Al3InS6 (space group R3), on the lattice of Sc3InS6 by DD-PBE0 -> theoretical band gap 1.8 eV
Sr2LaMoO6 (space group P2_1/c) by r²SCAN+U -> electron density of states mass 2.4 m_e, effective density of conduction states at 300 K 9.4e+19 per cm³, distance to the next conduction band of its spin 0.02 eV, hole mass 6.4 m_e, hole density of states mass 8.9 m_e, effective density of valence states at 300 K 6.6e+20 per cm³
rutile SnO2 (space group P4_2/mnm), N–Ta complex (N_{O}–Ta_{Sn}) by DFT-r2SCAN -> metastable transition level above valence band (+5/+4) -0.58 eV, metastable transition level above valence band (+4/+3) -0.53 eV
Ba3Zn2 (space group P4/mmm) by DFT-r2SCAN -> mean Bader basin volume (Ba) 40.5 Å³, mean Bader basin volume (Zn) 38.9 Å³